Simulation summary

## BiMgO6Sb [P321, trigonal]
r2SCAN+rVV10 results
conventional cell volume (27 atoms): 323.7 Å³
volume per atom: 11.99 Å³

## BaSr5Si2O10 [Fmm2]
PBEsol results
conventional cell volume: 1042 Å³
number of formula units Z: 4

## Cl4I2Rb2Te [I4/m, tetragonal]
r2SCAN+rVV10 results
conventional cell volume (18 atoms): 619.4 Å³

## CeVO3 [Pm-3m]
PBEsol results
conventional cell volume: 55.37 Å³
number of atoms in the cell: 5